First-principles data

* Ti2ZrSiGe5 [C2]: optB88-vdW density of states within about 0.2 eV of the Fermi energy 0.472 states/eV per atom